Computed values

compound  space group  method  bulk over shear modulus  longitudinal sound speed [km/s]  transverse sound speed [km/s]  mean sound speed [km/s]  Debye temperature [K]  minimum lattice thermal conductivity [W/(m K)]
C14H16N2S4  C2/c  r2SCAN+rVV10  2.18  3.56  1.90  2.12  291  0.87